1. tetragonal In2Pd (space group I4/mcm): PBEsol (remark: doubtful) DOS within ~0.2 eV of E_F 0.370 states/eV per atom
2. tetragonal CaFe4Si4Zr (space group P4/mmm): r2SCAN reflectance at 450 nm 43 %, reflectance at 550 nm 47 %, reflectance at 633 nm 51 %, reflectance at 650 nm 51 %
3. cristobalite-like GeSe2 (space group I-42d): a fit to the RPA's screening (on r2SCAN's bands) range-separation parameter μ 1.18 Å⁻¹
4. tetragonal BrCl5Cs2Pd (space group I4mm): r2SCAN+rVV10 main component V_zz of the EFG tensor at Cs -0.67 ×10²¹ V/m², asymmetry parameter η of the Cs EFG tensor 0.83, abs(C_Q) for Cs 0.056 MHz, Cs NQR frequency ν_NQR (highest line) 0.011 MHz, main component V_zz of the EFG tensor at Br 60.5 ×10²¹ V/m², asymmetry parameter η of the Br EFG tensor 0.00
5. monoclinic NbO6Sr2Y (space group P2_1/c): r2SCAN+D4 ΔH_f -3.44 eV/atom
6. rhombohedral Se3TeZn4 (space group R3m): r2SCAN r²SCAN bandgap excluding SOC 1.05 eV
7. monoclinic Br4CaRa (space group P2/c): HSE06 theoretical energy band gap 5.49 eV
8. triclinic CrCu2Mn3O24P6 (space group P1): r2SCAN+U main component V_zz of the EFG tensor at Cr 3.78 ×10²¹ V/m², asymmetry parameter η of the Cr EFG tensor 0.36, abs(C_Q) for Cr 13.7 MHz, Cr NQR frequency ν_NQR (highest line) 7.01 MHz
9. cubic Nb15Ti (space group Pm-3m): r2SCAN (remark: metallic, and in good metals electrons carry most of the heat) bulk/shear modulus ratio 6.97, longitudinal sound velocity 4.91 km/s, speed of sound (transverse waves) 1.70 km/s, v_m 1.94 km/s, θ_D 220 K, lower limit of lattice thermal conductivity 0.67 W m⁻¹ K⁻¹
10. hexagonal AuScZn (space group P-6m2): r2SCAN resistivity–mean free path product along the worst axis 16.9 ×10⁻¹⁶ Ω m²
11. AcIPt, 2D slab: HISS CBM depth below vacuum 4.16 eV
12. rhombohedral Cl9Cs3Lu2 (space group R-3c): r2SCAN+rVV10 maximum phonon frequency 300 cm^-1, maximum ω_LO(Γ) 298 cm^-1, mean phonon frequency 128 cm^-1, Debye temperature from the mean phonon frequency 245 K, largest frequency gap in the phonon band structure 33 cm^-1, phonon zero-point energy E_ZP 23.8 meV atom⁻¹
13. orthorhombic NiRh2Zr3 (space group Cmmm): r2SCAN interband part of Im ε(ω) at a photon energy of 3 eV 14, interband part of Im ε(ω) at a photon energy of 5 eV 12
14. rhombohedral BaF6Ir (space group R-3): r2SCAN minimum Ir–F interatomic distance 1.94 angstrom, minimum Ba–F interatomic distance 2.66 angstrom
15. orthorhombic Ga2Sc (space group Imma), (011) facet, outermost layer Ga, subsurface ScGa: r2SCAN E_vac − E_F 4.49 eV
16. tetragonal AlGa2Y5 (space group I4/mcm): r2SCAN interstitial electron count per f.u. 0.04